## alpha-diboron trioxide in P3₁21
r²SCAN results
shear modulus: 51 GPa
Young's modulus: 114 GPa
observed: B2O3 (amorphous): shear modulus = 7 GPa; B2O3 (amorphous, glass): Young's modulus = 17.4 GPa (ultrasonic)

## niobium oxydibromide in C2
r2SCAN+D4 results
formation energy: -1.79 eV/atom

## InAlO₃ in P6₃/mmc, (10-10) slab
r2SCAN+rVV10 results
surface energy: 1.38 J/m2

## LiGaB₂O₅ in Pna2₁
G0W0@r2SCAN results
calculated excess of the least direct gap over the band gap by G0W0, before the exciton: 0.02 eV

## BeNbBr6 in P1
r2SCAN+rVV10 results
calculated band gap: 0.32 eV

## Fe₂AsS₃ in P2₁
r²SCAN results
volume: 14.2 Å³/atom

## IrRh₃Al₄ in Im-3m
PET-OMAD-S (machine-learned potential) results
shear modulus (Hill average): 103.6 GPa
Young's modulus (Hill average): 264.9 GPa
highest zone-centre vibration of the computed cell: 339.2 cm⁻¹
energy of mixing from IrAl and RhAl in the Pm-3m structure: -3.534 meV/atom
Poisson's ratio (Hill average): 0.279
longitudinal speed of sound in a polycrystal: 5.935 km/s

## Li₅N₂H₂Br in I4/mmm
r²SCAN results
magnetic moment: 0.00 μB/atom

## VMnSi₄ in P4/mmm
GGA-PBE results
largest atomic moment: 0.74 μB
magnetisation: 0.00 T
size of the spin polarisation at Fermi level: 0.0 %
lead of parallel spins over the best other order: -9 meV per magnetic atom

## PbCdF₄ in I4₁/amd
r²SCAN results
density: 7.29 g/cm³
energy above competing phases: 19 meV/atom
cohesive energy: 3.74 eV/atom

## GeSi₇C₈ in Pm
HSE06@PBE results
calculated smallest direct gap: 3.096 eV

## lithium nitrate in R-3c
PBE+D3 results
volume: 9.8 Å³/atom